Simulation summary

Compound; Symmetry; System; Method; D(E) averaged from about 0.4 eV below to about 0.4 eV above EF [states/eV per atom]
Ta2WCo9; P4/mmm; -; DFT-PBEsol; 0.941
hexagonal AgSiSr; P63/mmc, #194; neutral C_i, calculated in a cell of 24 atoms; r2SCAN+rVV10+SOC; 0.578